## Ca5CdNiSe7 (R3m)
r2SCAN results
magnetic moment per formula unit: 0.00 μB

## Ti$_8$Nb$_6$Al (R$\bar{3}$)
r2SCAN results
magnetic moment: 0.00 μB per formula unit

## Be$_7$NbO$_9$F (P2)
LDA results
total spin moment: 0.00 μB per formula unit

## Hf$_4$Mn$_2$Fe$_3$Co$_3$ (P$\bar{1}$)
HISS results
remark: another spin order may be lower
magnetic moment per formula unit: 14.59 μB

## CsVP2S7 (C2)
PBEsol results
remark: other calculations of this phase find no net moment
net moment per formula unit: 2.00 μB

## EuMnO2 (P4/mmm)
r2SCAN results
net moment: 3.05 μB/formula unit

## ZrMn2 (P63/mmc)
r2SCAN results
magnetic moment: 0.00 μB per formula unit

## HgI2 (I-42d)
r2SCAN+rVV10 results
net moment: 0.00 μB per formula unit

## PbPtTe (P2$_1$3)
PBEsol results
magnetic moment per formula unit: 0.00 μB

## GdFe$_3$(BO$_3$)$_4$ (P3$_1$21)
r2SCAN+U results
net moment per formula unit: 0.00 μB

## CuZnGaS$_3$ (C222$_1$)
r2SCAN results
total spin moment: 0.00 μB per formula unit

## K$_3$BF$_6$ (Fm$\bar{3}$m)
HSE06 results
net magnetic moment: 0.00 μB/formula unit